Nb$_{4}$W$_{5}$ [C2/m, #12] by r²SCAN+D3(BJ)-ATM -> cell volume V 298.5 Å³, number of formula units Z 2
CdI2-type hafnium diselenide by PET-OMAD-S+D3(BJ) (machine-learned potential) -> cell volume V (Z = 1) 67.56 Å³
AlScSi [P$\bar{6}$2m, #189] by SG4 -> cell volume V (Z = 3) 151.1 Å³, volume per atom 16.78 Å³
copper aluminum oxide [I$\bar{4}$2d, #122] by HSE06 -> cell volume V 176.7 Å³, number of formula units Z 4
Ba2LaNbO6 [Fm-3m] by PET-MAD-S 1.6 (machine-learned potential) -> cell volume V (Z = 4) 654.5 Å³
InPd$_{2}$Ti [P4/mmm, #123] by MACE-MPA-0 (machine-learned potential) -> cell volume V (Z = 1) 68.87 Å³
discandium carbide [P$\bar{3}$m1, #164] by r2SCAN -> cell volume V (3 atoms) 54.15 Å³
Al$_{2}$Ba [Fd$\bar{3}$m, #227] by r2SCAN -> cell volume V (24 atoms) 613.8 Å³
CuRh2Pt [I4/mmm] by r2SCAN -> cell volume V 108.9 Å³, number of formula units Z 2
Al$_{2}$C$_{2}$HfTa$_{3}$ [P3m1, #156] by PBE -> cell volume V 119.5 Å³, number of formula units Z 1, volume per atom 14.94 Å³
ordered In$_{0.2}$Ga$_{0.4}$Al$_{0.4}$Sb [Cm, #8] by PET-OMat-S (machine-learned potential) -> cell volume V 626.5 Å³, number of atoms in the cell 20
Ba$_{2}$Bi$_{3}$Pd$_{4}$Sb [P$\bar{4}$m2, #115] by r²SCAN+rVV10 -> cell volume V 256.2 Å³, number of formula units Z 1